First-principles data

According to r2SCAN, TaMoRhPt (Pmmm) has an energy above the convex hull of 50 meV atom⁻¹, a cohesive energy per atom of 6.68 eV per atom, an electronic density of states at the Fermi level N(E_F) of 0.44 per eV per atom, an unrenormalised electronic heat capacity coefficient of 4.20 mJ/(mol K²), a ρ of 15.6 g/cm3 and a spin-orbit-corrected formation energy per atom of -0.501 eV per atom.